Calculated properties

Crystal	Symmetry	Functional	Result
RbW₄S₈	P6̄m2	r²SCAN+rVV10	unit cell volume 302.5 Å³; number of formula units Z 1
Hf₄ZrSe₁₀	C2/m	rVV10	volume of the conventional unit cell 774.6 Å³; number of formula units Z 2
YFI₂	P6₃/mmc	r²SCAN+D3(BJ)	cell volume V 225.2 Å³; number of atoms in the cell 8
olivine MgFeSiO₄	-	r²SCAN+U	cell volume V 299.9 Å³; number of formula units Z 4; volume per atom 10.71 Å³